First-principles data

At the PBEsol+DMFT level, CrB-type VB shows an electronic heat capacity coefficient γ of 1.746 mJ/(mol K²).
At the PBEsol+DMFT level, In<sub>2</sub>CoNiSb<sub>2</sub> in #160 (biaxially strained by -1% in the (10-10) plane) shows an electronic heat capacity coefficient γ of 5.646 mJ/(mol K²).